Calculated properties

We ran r2SCAN on Si$_{2}$CN$_{4}$ [Aea2, #41] (under biaxial strain of -0.5% in the (001) plane) and found that its maximum first-shell Si–neighbour separation r$_{max}$ is 1.724 angstrom and its ε$_{zz}$ (z normal to the (001) plane) is 0.168 %.